Simulation summary

formula  symmetry  method  result
Al2B2Co5Ga  P4/mbm  r²SCAN  energy above hull 18 meV/atom; cohesive energy 4.95 eV/atom; states at Fermi level 0.15 per eV per atom; unenhanced Sommerfeld coefficient 3.6 mJ/(mol K²); density 7.28 g/cm³
CoCuSc2  Fm-3m  r²SCAN  energy above hull 40 meV/atom; cohesive energy 4.42 eV/atom; states at Fermi level 0.53 per eV per atom; unenhanced Sommerfeld coefficient 4.96 mJ/(mol K²); density 5.40 g/cm³
InPt2Sc  P63/mmc  r²SCAN  energy above hull 77 meV/atom; cohesive energy 5.39 eV/atom; states at Fermi level 0.49 per eV per atom; unenhanced Sommerfeld coefficient 4.60 mJ/(mol K²); density 12.27 g/cm³; formation energy with spin-orbit coupling -0.915 eV/atom
CInIrLa2  P4/mmm  r²SCAN  energy above hull 83 meV/atom; cohesive energy 5.55 eV/atom; states at Fermi level 0.61 per eV per atom; unenhanced Sommerfeld coefficient 7.15 mJ/(mol K²); density 8.44 g/cm³; formation energy with spin-orbit coupling -0.553 eV/atom
NiPd2Rh  P4/mmm  r²SCAN  energy above hull 77 meV/atom; cohesive energy 4.51 eV/atom; states at Fermi level 1.08 per eV per atom; unenhanced Sommerfeld coefficient 10.20 mJ/(mol K²); density 11.33 g/cm³
Cu2Ge4Sc3  C2/m  r²SCAN  energy above hull 39 meV/atom; cohesive energy 4.57 eV/atom; states at Fermi level 0.28 per eV per atom; unenhanced Sommerfeld coefficient 5.85 mJ/(mol K²); density 5.99 g/cm³
Sr2Mg4Zn3Al  P-4m2  r²SCAN  energy above hull 93 meV/atom; cohesive energy 1.94 eV/atom; states at Fermi level 0.56 per eV per atom; unenhanced Sommerfeld coefficient 13.3 mJ/(mol K²); density 3.35 g/cm³
AsBa6I3Se2  C2/m  r2SCAN+rVV10  energy above hull 0.0 meV/atom; cohesive energy 4.13 eV/atom; states at Fermi level 0.39 per eV per atom; unenhanced Sommerfeld coefficient 10.9 mJ/(mol K²); density 5.07 g/cm³; formation energy with spin-orbit coupling -1.937 eV/atom
Ir8MgSc3  P3m1  r²SCAN  energy above hull 0.0 meV/atom; cohesive energy 6.63 eV/atom; states at Fermi level 0.42 per eV per atom; unenhanced Sommerfeld coefficient 11.8 mJ/(mol K²); density 14.29 g/cm³; formation energy with spin-orbit coupling -0.741 eV/atom
MoNbS8W2  Pmm2  r2SCAN+rVV10  energy above hull 10 meV/atom; cohesive energy 5.52 eV/atom; states at Fermi level 0.21 per eV per atom; unenhanced Sommerfeld coefficient 6.0 mJ/(mol K²); density 6.12 g/cm³; formation energy with spin-orbit coupling -0.991 eV/atom
B2Co5MnSc2  P4/mbm  r²SCAN  energy above hull 11 meV/atom; cohesive energy 5.14 eV/atom; states at Fermi level 0.33 per eV per atom; unenhanced Sommerfeld coefficient 7.7 mJ/(mol K²); density 6.82 g/cm³
InTe4Y2  Fd-3m  r2SCAN+rVV10  energy above hull 81 meV/atom; cohesive energy 4.30 eV/atom; states at Fermi level 0.36 per eV per atom; unenhanced Sommerfeld coefficient 5.88 mJ/(mol K²); density 5.28 g/cm³; formation energy with spin-orbit coupling -1.239 eV/atom